According to DFT-PBEsol, IrPdCuAl [F-43m, #216] has a unit cell volume of 211.2 Å³ and a number of atoms in the cell of 16. At the PET-OMAD-S (machine-learned potential) level, K4Li4Te3S [I4mm, #107] shows a unit cell volume of 653.5 Å³ and a number of atoms in the cell of 24.